Computed values

tetragonal NbRu (110)/rhombohedral Al4C3 (0001) | r2SCAN+rVV10 (remark: this method failed a lab check: work of separation) | separation work: 2.39 J/m^2
Cmcm ZrTe5(010) on Fm-3m Cu(110), fit 2 | r2SCAN+rVV10 | separation work: 1.00 J/m^2 | closest atomic contact across the interface: 2.39 Å | work function of the film minus that of the substrate: 0.229 eV
tetragonal HfO2 (001)/orthorhombic PdS2 (001) | r2SCAN+rVV10 | separation work: 0.33 J/m^2 | closest atomic contact across the interface: 2.95 Å | interface dipole potential: 0.13 eV
hexagonal Sr (0001)/hexagonal Ru (0001), lattice match 2 | r2SCAN+rVV10 | separation work: 2.51 J/m^2 | closest atomic contact across the interface: 2.92 Å | work function of the film minus that of the substrate: -2.20 eV